First-principles data

[HSE06+SOC] CaMgGe (P-62m): undoped Seebeck coefficient α at 300 K (scattering rate ∝ DOS) = -384 uV/K, undoped Seebeck coefficient α at 600 K (scattering rate ∝ DOS) = -211 uV/K, undoped Seebeck coefficient α at 900 K (scattering rate ∝ DOS) = -149 uV/K
[r2SCAN+SOC] MoNiP2 (P63/mmc) (remark: The undoped crystal's own electrons and holes change the coefficient by 10 μV/K or more up to 10²¹ per cm³ at 300 K, up to 10²¹ at 600 K and up to 10²¹ at 900 K, and the second set's often at heavier doping and lower temperature too. Those values, of which some even have their sign reversed, hang on the overlap, and on giving electrons and holes the same relaxation time. r2SCAN can close a real gap. HSE06 gives these bands no gap): undoped Seebeck coefficient α at 600 K (scattering rate ∝ DOS) = 13 uV/K, undoped Seebeck coefficient α at 900 K (scattering rate ∝ DOS) = 15 uV/K
[r2SCAN+SOC] LaTiO2N (I212121): undoped Seebeck coefficient α at 900 K (scattering rate ∝ DOS) = -23 uV/K
[HSE06+SOC] AlSb: undoped Seebeck coefficient α at 900 K (scattering rate ∝ DOS) = 352 uV/K